Simulation summary

HSE run on wurtzite gallium nitride, pair made of Cd substituting for Ga and Cd substituting for Ga (remark: another spin is within 0.1 eV) finished: μ_spin(q = +1) = 3 μ_B
HSE run on diamond cubic silicon, pair made of a Ge substitutional and N in an interstitial position finished: μ_spin(q = +1) = 0 μ_B, μ_spin(q = 0) = 1 μ_B, μ_spin(q = -1) = 0 μ_B
HSE run on monoclinic hafnium oxide [P2_1/c, #14], pair made of La substituting for Hf and S substituting for O (remark: a level of La_Hf–S_O may be missing) finished: μ_spin(q = +1) = 0 μ_B, μ_spin(q = -1) = 0 μ_B
HSE run on zinc-blende gallium arsenide [F-43m, #216], pair made of N substituting for As and Zn substituting for Ga finished: μ_spin(q = -1) = 0 μ_B
HSE run on C [Fd-3m], N on C's site next to Si on C's site finished: μ_spin(q = +1) = 0 μ_B, μ_spin(q = 0) = 1 μ_B, μ_spin(q = -1) = 0 μ_B
HSE run on wurtzite AlN [P63mc], S on N's site next to interstitial N (remark: S_N–N_i(+4) has rearranged away from the named sites; S_N–N_i(+4) may not be converged) finished: μ_spin(q = +4) = 0 μ_B
HSE run on cubic gallium phosphide, pair made of O substituting for P and a missing P atom (remark: O_P–v_P(-1) can rearrange into a lower defect; the host may rearrange around O_P–v_P(-1); O_P–v_P can rearrange into a lower defect) finished: μ_spin(q = -1) = 1 μ_B
HSE run on c-boron arsenide, missing As atom (remark: v_As(+1) can rearrange into a lower defect) finished: μ_spin(q = +1) = 0 μ_B
HSE run on B4 zinc oxide, pair made of Na substituting for Zn and a missing Zn atom finished: μ_spin(q = -2) = 1 μ_B, μ_spin(q = -3) = 0 μ_B
HSE run on corundum (alumina), pair made of C substituting for Al and Zn substituting for Al (remark: C_Al–Zn_Al(-6) has rearranged away from the named sites; the host may rearrange around C_Al–Zn_Al(-6); C_Al–Zn_Al(-6) may not be converged) finished: μ_spin(q = -6) = 0 μ_B
HSE run on ZB indium phosphide, pair made of Zn substituting for In and Zn substituting for In (remark: the host may rearrange around Zn_In–Zn_In(0)) finished: μ_spin(q = 0) = 0 μ_B